Computed values

BaTaVO$_6$ in Pmc2$_1$ | the Bethe-Salpeter equation (on r²SCAN's bands) | S$_1$ exciton binding energy (BSE) 0.846 eV | first bright exciton energy above S$_1$ 10 meV | energy of the first non-dark singlet exciton relative to the lowest singlet 10 meV | first bright exciton's total oscillator strength 2.12 per nm³ | first bright exciton's oscillator strength in its most strongly absorbed polarisation 6.4 per nm³ | E(S$_1$) − E(T$_1$) 168.5 meV
Ba$_4$Ta$_6$O$_{19}$ in I23 | the Bethe-Salpeter equation (on r²SCAN's bands) | S$_1$ exciton binding energy (BSE) 0.342 eV | E(S$_1$) − E(T$_1$) 1.0 meV | energy of the first non-dark singlet exciton relative to the lowest singlet 215 meV